Calculated properties

ordered InTe₀.₅Se₀.₅ (Cm); PBE+D3(BJ); cell volume (24 atoms) 777.1 Å³
La2 O6 Sc1 Y1 (P2₁/c); MACE-MPA-0 (machine-learned potential); cell volume (20 atoms) 290.2 Å³; volume per atom 14.51 Å³